First-principles data

AgIn$_{2}$PSe$_{2}$ in I$\bar{4}$m2, F$_{Se}$, in the growth regime where the defect forms most readily by r²SCAN+rVV10 with HSE06 band edges → formation energy E$_{f}$ of the defect with charge +1 for a Fermi level at the top of the valence band 0.71 eV, formation energy E$_{f}$ of the defect with charge 0 for a Fermi level at the top of the valence band 1.56 eV, formation energy E$_{f}$ of the defect with charge -1 for a Fermi level at the top of the valence band 2.52 eV
Sm(IO3)3 in P21/c, S on O's site, site 4e at 0.36 0.66 0.05, in equilibrium with the phases into which the crystal would decompose by r²SCAN with HSE06 band edges (remark: further charges may be stable) → formation energy E$_{f}$ of the defect with charge +4 for a Fermi level at the top of the valence band 1.60 eV, formation energy E$_{f}$ of the defect with charge +3 for a Fermi level at the top of the valence band 2.48 eV, formation energy E$_{f}$ of the defect with charge +2 for a Fermi level at the top of the valence band 4.00 eV, formation energy E$_{f}$ of the defect with charge +1 for a Fermi level at the top of the valence band 5.78 eV, formation energy E$_{f}$ of the defect with charge 0 for a Fermi level at the top of the valence band 8.09 eV
Ca3Ge2As4 in P21/c, interstitial H, in the growth that favours it most by r²SCAN with HSE06 band edges (remark: further charges may be stable) → formation energy E$_{f}$ of the defect with charge +1 for a Fermi level at the top of the valence band 0.77 eV, formation energy E$_{f}$ of the defect with charge -1 for a Fermi level at the top of the valence band 2.48 eV
In(SeO$_{3}$)(OH) in P$\bar{1}$, V$_{O}$, 2i site at (0.14, 0.16, 0.71), under the growth conditions most favorable for the defect by r²SCAN with HSE06 band edges (remark: further charges may be stable) → formation energy E$_{f}$ of the defect with charge +2 for a Fermi level at the top of the valence band -2.17 eV, formation energy E$_{f}$ of the defect with charge +1 for a Fermi level at the top of the valence band -0.94 eV, formation energy E$_{f}$ of the defect with charge 0 for a Fermi level at the top of the valence band 1.48 eV